Computed values

Calculations on Ag3F4 (space group R-3m, no. 166) with r2SCAN+rVV10 yield an energy above hull of 100 meV/atom, a cohesive energy of 3.02 eV/atom, a states at Fermi level of 0.90 per eV per atom, an unenhanced Sommerfeld coefficient of 14.91 mJ/(mol K²) and a density of 6.62 g/cm³.
Calculations on CoGa2IrO8 (space group Cmmm) with r2SCAN+U yield an energy above hull of 84 meV/atom, a states at Fermi level of 0.26 per eV per atom, an unenhanced Sommerfeld coefficient of 7.4 mJ/(mol K²), a density of 7.27 g/cm³ and a formation energy with spin-orbit coupling of -1.362 eV/atom.
Calculations on Ag7AuPd4 (space group P-1, no. 2) with r2SCAN yield an energy above hull of 9 meV/atom, a cohesive energy of 3.41 eV/atom, a states at Fermi level of 0.30 per eV per atom, an unenhanced Sommerfeld coefficient of 8.6 mJ/(mol K²), a density of 11.62 g/cm³ and a formation energy with spin-orbit coupling of -0.083 eV/atom.
With r2SCAN+rVV10, we obtain for Ba2Bi2In2Sb (space group C2/m, no. 12) an energy above hull of 122 meV/atom, a cohesive energy of 3.16 eV/atom, a states at Fermi level of 0.29 per eV per atom, an unenhanced Sommerfeld coefficient of 4.83 mJ/(mol K²), a density of 7.05 g/cm³ and a formation energy with spin-orbit coupling of -0.650 eV/atom.
Calculations on CoPtTiZn (space group F-43m, no. 216) with r2SCAN yield an energy above hull of 0.0 meV/atom, a cohesive energy of 4.78 eV/atom, a states at Fermi level of 0.32 per eV per atom, an unenhanced Sommerfeld coefficient of 3.00 mJ/(mol K²), a density of 11.09 g/cm³ and a formation energy with spin-orbit coupling of -0.633 eV/atom.
Calculations on La2FePtSi4 (space group Amm2) with r2SCAN yield an energy above hull of 88 meV/atom, a cohesive energy of 5.42 eV/atom, a states at Fermi level of 0.62 per eV per atom, an unenhanced Sommerfeld coefficient of 11.60 mJ/(mol K²), a density of 6.97 g/cm³ and a formation energy with spin-orbit coupling of -0.805 eV/atom.
With r2SCAN, we obtain for Al3Ca2Cu2 (space group C2/m, no. 12) an energy above hull of 16 meV/atom, a cohesive energy of 3.56 eV/atom, a states at Fermi level of 0.40 per eV per atom, an unenhanced Sommerfeld coefficient of 6.65 mJ/(mol K²) and a density of 3.49 g/cm³.
Calculations on Ga2Mg9Zn (space group P4/mmm, no. 123) with r2SCAN yield an energy above hull of 50 meV/atom, a cohesive energy of 1.93 eV/atom, a states at Fermi level of 0.36 per eV per atom, an unenhanced Sommerfeld coefficient of 10.3 mJ/(mol K²) and a density of 2.94 g/cm³.
With r2SCAN, we obtain for Ba3Ga4Mg4 (space group Immm, no. 71) an energy above hull of 59 meV/atom, a cohesive energy of 2.53 eV/atom, a states at Fermi level of 0.58 per eV per atom, an unenhanced Sommerfeld coefficient of 15.0 mJ/(mol K²) and a density of 4.02 g/cm³.
Calculations on Au2RbTl2 (space group C2/m, no. 12) with r2SCAN yield an energy above hull of 0.0 meV/atom, a cohesive energy of 2.57 eV/atom, a states at Fermi level of 0.40 per eV per atom, an unenhanced Sommerfeld coefficient of 4.65 mJ/(mol K²), a density of 9.89 g/cm³ and a formation energy with spin-orbit coupling of -0.206 eV/atom.
With r2SCAN, we obtain for Co2SbSc6 (space group Immm, no. 71) an energy above hull of 46 meV/atom, a cohesive energy of 4.41 eV/atom, a states at Fermi level of 0.62 per eV per atom, an unenhanced Sommerfeld coefficient of 13.23 mJ/(mol K²), a density of 4.65 g/cm³ and a formation energy with spin-orbit coupling of -0.388 eV/atom.
With r2SCAN+rVV10, we obtain for Cr2SbTe6 (space group P-31m, no. 162) an energy above hull of 23 meV/atom, a cohesive energy of 3.08 eV/atom, a states at Fermi level of 0.38 per eV per atom, an unenhanced Sommerfeld coefficient of 8.01 mJ/(mol K²), a density of 6.61 g/cm³ and a formation energy with spin-orbit coupling of -0.269 eV/atom.
With r2SCAN, we obtain for HoIrSi (space group Pnma, no. 62) (remark: 4f levels left out) an energy above hull of 0.0 meV/atom, a states at Fermi level of 0.33 per eV per atom, an unenhanced Sommerfeld coefficient of 2.31 mJ/(mol K²), a density of 12.11 g/cm³ and a formation energy with spin-orbit coupling of -1.177 eV/atom.
With r2SCAN, we obtain for Mn5Pd6Sn (space group P2/m, no. 10) an energy above hull of 34 meV/atom, a cohesive energy of 4.17 eV/atom, a states at Fermi level of 0.34 per eV per atom, an unenhanced Sommerfeld coefficient of 9.6 mJ/(mol K²), a density of 9.31 g/cm³ and a formation energy with spin-orbit coupling of -0.501 eV/atom.
With r2SCAN, we obtain for CoSiTi (space group P21/m, no. 11) an energy above hull of 18 meV/atom, a cohesive energy of 5.44 eV/atom, a states at Fermi level of 0.40 per eV per atom, an unenhanced Sommerfeld coefficient of 2.79 mJ/(mol K²) and a density of 5.80 g/cm³.
With r2SCAN, we obtain for SrAu2Al4 (space group Pnma) an energy above hull of 9 meV/atom, a cohesive energy of 3.85 eV/atom, a states at Fermi level of 0.28 per eV per atom, an unenhanced Sommerfeld coefficient of 4.69 mJ/(mol K²), a density of 7.00 g/cm³ and a formation energy with spin-orbit coupling of -0.589 eV/atom.